According to r²SCAN+rVV10, NaPb2LaS4 [I4/mmm] has an E_above_hull of 0.0 meV/atom, a cohesive energy E_c of 4.39 eV/atom, a density ρ of 5.73 g/cm^3 and a formation energy with SOC of -1.342 eV/atom.
According to HSE, CuGa2AsSe2 [I-4m2] has a calculated electronic band gap of 0.95 eV.